Task: estimate the r2SCAN+rVV10 with HSE06 band edges result for the cubic LaS(100)/tetragonal AgAlS2(101) interface (remark: this method failed a lab check: a barrier's change between two metals on one substrate).
Answer: n-type Schottky barrier 1.24 eV and p-type Schottky barrier 1.95 eV